LDA predicts that SrEuSe2 (space group No. 123) (remark: another spin order may be lower) has a net magnetic moment of 6.98 μB per formula unit.